First-principles data

formula & symmetry & functional & result \\
\hline
YIn$_2$AlO$_6$ & R3, rhombohedral & DFT (PBEsol) & cell volume (hexagonal axes, Z = 3) 358.5 Å³ \\
Sc$_2$BC$_2$ & I4/mmm, tetragonal & DFT (PBEsol) & cell volume (10 atoms) 115.3 Å³ \\
Hf$_3$SiC & Cmcm, orthorhombic & r2SCAN+rVV10 & cell volume (20 atoms) 325.6 Å³ \\
Pu$_2$HCl$_8$ & P-1, triclinic & r2SCAN+rVV10 & cell volume (11 atoms) 274.6 Å³; volume per atom 24.96 Å³ \\
TlInS2 & R-3m & r2SCAN meta-GGA & cell volume (hexagonal axes, Z = 3) 291.0 Å³ \\
ThTeF2 & Pmmn & MS0 & cell volume 154.8 Å³; number of formula units Z 2 \\
B$_6$Ge & R-3m, rhombohedral & rev-vdW-DF2 & cell volume (hexagonal axes, 42 atoms) 401.7 Å³; volume per atom 9.564 Å³ \\
alpha-SnSe & - & r2SCAN+rVV10 & cell volume 219.0 Å³; number of formula units Z 4 \\
K2B4O7 & P-1 & B3LYP & cell volume 645.3 Å³; number of formula units Z 4 \\
CoNpF$_6$ & C2/m, monoclinic & r2SCAN+U & cell volume 274.1 Å³; number of formula units Z 2 \\
HgRuF$_5$ & C2/c, monoclinic & r2SCAN+rVV10 & cell volume 373.0 Å³; number of atoms in the cell 28; volume per atom 13.32 Å³ \\
Hf2PbGeO8 & Cmmm & DFT (PBEsol) & cell volume (24 atoms) 288.0 Å³ \\
Fe$_3$Co$_4$Ga & P4/mmm, tetragonal & PET-OMat-S (machine-learned potential) & cell volume 93.26 Å³; number of atoms in the cell 8 \\
TmAgF$_4$ & Cmcm, orthorhombic & r2SCAN meta-GGA & cell volume 302.6 Å³; number of formula units Z 4 \\
BaS$_2$ & Cmce, orthorhombic & HSEsol & cell volume 353.5 Å³; number of formula units Z 4 \\
Ba3HfPb2O9 & P4/mmm & SevenNet-l3i5 (machine-learned potential) & cell volume 238.8 Å³; number of atoms in the cell 15 \\
Ca2GeO4 & P-3m1 & r2SCAN meta-GGA & cell volume (14 atoms) 204.3 Å³; volume per atom 14.59 Å³ \\
trigonal Al2 Ga1 In1 P4 & P3m1 & SCAN+rVV10 & cell volume 171.7 Å³; number of formula units Z 1 \\
CoCuAg2 & P4/mmm & SevenNet-l3i5 (machine-learned potential) & cell volume (Z = 1) 59.76 Å³ \\
Sn$_2$CO$_6$ & C2, monoclinic & DFT (PBEsol) & cell volume (Z = 2) 215.0 Å³ \\
Sc$_4$Ru$_3$Al & R-3m, rhombohedral & r2SCAN meta-GGA & cell volume (hexagonal axes) 406.1 Å³; number of atoms in the cell 24; volume per atom 16.92 Å³ \\
Hf$_2$ZrCo & Cmc2$_1$, orthorhombic & r2SCAN+rVV10 & cell volume 305.0 Å³; number of atoms in the cell 16; volume per atom 19.06 Å³ \\
alpha-Cr$_2$O$_3$ & - & DFT (PBE) & cell volume (hexagonal axes, Z = 6) 292.4 Å³ \\
NaAg2LaP2 & P-3m1 & PET-OMAD-S (machine-learned potential) & cell volume 123.7 Å³; number of atoms in the cell 6 \\